{"compound": "Ba3In2P4", "space_group": "C2/c, monoclinic", "system": "Ba–In exchange defect, charge: 0", "method": "r2SCAN+rVV10", "energy to exchange two nearby atoms [eV]": 3.03}
{"compound": "La3Pd4Ge4", "space_group": "Immm, orthorhombic", "system": "Ge–Pd exchange defect, charge: 0", "method": "DFT-r2SCAN", "energy to exchange two nearby atoms [eV]": 0.66}